Simulation summary

NpRb$_{4}$O$_{5}$ [I4] / r²SCAN / Np spin moment magnitude (with SOC): 0.90 μB